DFT results

| Crystal | Symmetry | System | Method | Result |
|---|---|---|---|---|
| ThCr2Si2-type SmIr2Si2 | - | (001) surface plane | RPA, on RPBE's structures | RPA adsorption energy of H -0.28 eV |
| Pr2ZrS5 | Pnma | - | DFT-r2SCAN | bulk elastic modulus 82 GPa |